Within r2SCAN+rVV10, SnZnCuAgTe4 (No. 82) (at 300 K) is found to have a lattice thermal conductivity (κl) along [100] of 3.6 W/m·K, a κph ∥ b of 3.6 W/m·K and a κph ∥ c of 3.0 W/m·K. TiMn2S4 (No. 8) (at 300 K) was studied in DFT (r2SCAN), where its lattice thermal conductivity κL equals 1.9 W/m·K, its lattice thermal conductivity κ_pure of isotopically pure material equals 1.9 W/m·K, its phonon thermal conductivity for a grain size of 100 nm equals 1.5 W/m·K, its phononic thermal diffusivity equals 0.91 mm²/s, its CV equals 2.08 MJ/(m³ K) and its heat-capacity-weighted anharmonic linewidth-to-frequency ratio in percent equals 4.6. Within r2SCAN+U, IrMnBaO6 (No. 149) (at 600 K) is found to have a lattice thermal conductivity κL of 2.6 W/m·K, a lattice thermal conductivity κ_pure of isotopically pure material of 2.6 W/m·K, a phonon thermal conductivity for a grain size of 100 nm of 2.3 W/m·K, a phononic thermal diffusivity of 1.0 mm²/s, a CV of 2.64 MJ/(m³ K) and a heat-capacity-weighted anharmonic linewidth-to-frequency ratio in percent of 2.4. MoY3O6 (No. 148) (at 600 K) was studied in r2SCAN+U, where its lattice thermal conductivity (κl) along [100] equals 7.7 W/m·K, its κph ∥ b equals 7.7 W/m·K and its κph ∥ c equals 6.4 W/m·K. enargite-type copper thiophosphate (at 300 K) was studied in DFT (r2SCAN), where its lattice thermal conductivity κL equals 4.7 W/m·K, its lattice thermal conductivity κ_pure of isotopically pure material equals 4.7 W/m·K, its phonon thermal conductivity for a grain size of 100 nm equals 2.1 W/m·K, its phononic thermal diffusivity equals 2.2 mm²/s, its CV equals 2.14 MJ/(m³ K) and its heat-capacity-weighted anharmonic linewidth-to-frequency ratio in percent equals 3.1. Pt2GeO6 (No. 12) (at 600 K) was studied in r2SCAN+rVV10, where its lattice thermal conductivity κL equals 26 W/m·K, its lattice thermal conductivity κ_pure of isotopically pure material equals 26 W/m·K, its phonon thermal conductivity for a grain size of 100 nm equals 16 W/m·K, its phononic thermal diffusivity equals 8.0 mm²/s, its CV equals 3.28 MJ/(m³ K) and its heat-capacity-weighted anharmonic linewidth-to-frequency ratio in percent equals 1.5. Within r2SCAN+rVV10, KTbS2 (R-3m) (at 600 K) is found to have a lattice thermal conductivity (κl) along [100] of 2.9 W/m·K, a κph ∥ b of 2.9 W/m·K and a κph ∥ c of 1.4 W/m·K. InGeAsS (No. 156) (at 300 K) was studied in r2SCAN+rVV10, where its lattice thermal conductivity (κl) along [100] equals 21 W/m·K, its κph ∥ b equals 21 W/m·K and its κph ∥ c equals 2.3 W/m·K. scheelite-type potassium perrhenate (at 300 K) was studied in DFT (r2SCAN), where its lattice thermal conductivity κL equals 0.93 W/m·K, its phonon thermal conductivity for a grain size of 100 nm equals 0.82 W/m·K, its phononic thermal diffusivity equals 0.50 mm²/s and its CV equals 1.87 MJ/(m³ K). RuAsO4 (No. 109) (at 600 K) was studied in DFT (r2SCAN), where its lattice thermal conductivity (κl) along [100] equals 5.3 W/m·K, its κph ∥ b equals 5.3 W/m·K and its κph ∥ c equals 8.1 W/m·K. Within r2SCAN+U, NiCO3 (R-3c) (at 600 K) is found to have a lattice thermal conductivity (κl) along [100] of 7.0 W/m·K, a κph ∥ b of 7.0 W/m·K and a κph ∥ c of 6.7 W/m·K. FeYSr3O6 (No. 167) (at 600 K) was studied in r2SCAN+U, where its lattice thermal conductivity (κl) along [100] equals 2.3 W/m·K, its κph ∥ b equals 2.3 W/m·K and its κph ∥ c equals 4.1 W/m·K. In2AuAgO4 (No. 187) (at 600 K) was studied in DFT (r2SCAN), where its lattice thermal conductivity κL equals 8.8 W/m·K, its lattice thermal conductivity κ_pure of isotopically pure material equals 8.8 W/m·K, its phonon thermal conductivity for a grain size of 100 nm equals 5.5 W/m·K, its phononic thermal diffusivity equals 3.3 mm²/s, its CV equals 2.66 MJ/(m³ K) and its heat-capacity-weighted anharmonic linewidth-to-frequency ratio in percent equals 4.5. Within r2SCAN+rVV10, HfS3 (hafnium trisulfide) (No. 11) (at 600 K) is found to have a lattice thermal conductivity κL of 5.5 W/m·K, a lattice thermal conductivity κ_pure of isotopically pure material of 5.5 W/m·K, a phonon thermal conductivity for a grain size of 100 nm of 3.6 W/m·K, a phononic thermal diffusivity of 2.8 mm²/s, a CV of 1.96 MJ/(m³ K) and a heat-capacity-weighted anharmonic linewidth-to-frequency ratio in percent of 3.2. Re3Ba5O15Cl (No. 185) (at 300 K) was studied in DFT (r2SCAN), where its lattice thermal conductivity κL equals 0.76 W/m·K, its lattice thermal conductivity κ_pure of isotopically pure material equals 0.77 W/m·K, its phonon thermal conductivity for a grain size of 100 nm equals 0.69 W/m·K, its phononic thermal diffusivity equals 0.40 mm²/s, its CV equals 1.92 MJ/(m³ K) and its heat-capacity-weighted anharmonic linewidth-to-frequency ratio in percent equals 4.0. VCuO3F (No. 2) (at 600 K) was studied in DFT (r2SCAN), where its lattice thermal conductivity (κl) along [100] equals 3.8 W/m·K, its κph ∥ b equals 2.7 W/m·K and its κph ∥ c equals 3.8 W/m·K. Within DFT (r2SCAN), ZrNa2Ge2O7 (No. 2) (at 300 K) is found to have a lattice thermal conductivity κL of 1.7 W/m·K, a lattice thermal conductivity κ_pure of isotopically pure material of 1.7 W/m·K, a phonon thermal conductivity for a grain size of 100 nm of 1.6 W/m·K, a phononic thermal diffusivity of 0.72 mm²/s, a CV of 2.36 MJ/(m³ K) and a heat-capacity-weighted anharmonic linewidth-to-frequency ratio in percent of 4.7. In3Cu3O8 (No. 14) (at 300 K) was studied in DFT (r2SCAN), where its lattice thermal conductivity (κl) along [100] equals 9.4 W/m·K, its κph ∥ b equals 7.5 W/m·K and its κph ∥ c equals 7.5 W/m·K. La2Br5 (No. 11) (at 300 K) was studied in r2SCAN+rVV10, where its lattice thermal conductivity (κl) along [100] equals 0.99 W/m·K, its κph ∥ b equals 2.0 W/m·K and its κph ∥ c equals 1.3 W/m·K. SnPdSe3 (No. 12) (at 300 K) was studied in r2SCAN+rVV10, where its lattice thermal conductivity (κl) along [100] equals 1.1 W/m·K, its κph ∥ b equals 14 W/m·K and its κph ∥ c equals 0.84 W/m·K. VB2O4 (No. 15) (at 300 K) was studied in r2SCAN+U, where its lattice thermal conductivity κL equals 42 W/m·K, its lattice thermal conductivity κ_pure of isotopically pure material equals 42 W/m·K, its phonon thermal conductivity for a grain size of 100 nm equals 22 W/m·K, its phononic thermal diffusivity equals 15 mm²/s, its CV equals 2.76 MJ/(m³ K) and its heat-capacity-weighted anharmonic linewidth-to-frequency ratio in percent equals 0.48. Within DFT (r2SCAN), CuVF6 (P-1) (at 300 K) is found to have a lattice thermal conductivity κL of 4.1 W/m·K, a lattice thermal conductivity κ_pure of isotopically pure material of 4.1 W/m·K, a phonon thermal conductivity for a grain size of 100 nm of 3.4 W/m·K, a phononic thermal diffusivity of 1.5 mm²/s, a CV of 2.80 MJ/(m³ K) and a heat-capacity-weighted anharmonic linewidth-to-frequency ratio in percent of 3.4. BiGa3B4O12 (No. 155) (at 600 K) was studied in DFT (r2SCAN), where its lattice thermal conductivity κL equals 3.3 W/m·K, its lattice thermal conductivity κ_pure of isotopically pure material equals 3.3 W/m·K, its phonon thermal conductivity for a grain size of 100 nm equals 2.9 W/m·K, its phononic thermal diffusivity equals 0.91 mm²/s, its CV equals 3.59 MJ/(m³ K) and its heat-capacity-weighted anharmonic linewidth-to-frequency ratio in percent equals 3.4. Within DFT (r2SCAN), ZnAl2SeS3 (P1) (at 600 K) is found to have a lattice thermal conductivity κL of 5.4 W/m·K, a lattice thermal conductivity κ_pure of isotopically pure material of 5.5 W/m·K, a phonon thermal conductivity for a grain size of 100 nm of 3.0 W/m·K, a phononic thermal diffusivity of 2.9 mm²/s, a CV of 1.84 MJ/(m³ K) and a heat-capacity-weighted anharmonic linewidth-to-frequency ratio in percent of 2.1.